* tetragonal Sc5Bi4Se in I4/mmm: r2SCAN resistivity at 300 K (a) 52 μΩ cm, resistivity at 300 K (c) 86 μΩ cm
* orthorhombic Pd2Sn in Pnma: PBEsol with spin–orbit coupling resistivity at 300 K (a) 21 μΩ cm, resistivity at 300 K (b) 17 μΩ cm, resistivity at 300 K (c) 24 μΩ cm
* orthorhombic GdGa in Cmcm: PBEsol resistivity at 300 K (a) 79 μΩ cm, resistivity at 300 K (b) 98 μΩ cm, resistivity at 300 K (c) 56 μΩ cm
* orthorhombic Y2Ni2Sn in Immm: r2SCAN resistivity at 300 K (a) 29 μΩ cm, resistivity at 300 K (b) 57 μΩ cm, resistivity at 300 K (c) 35 μΩ cm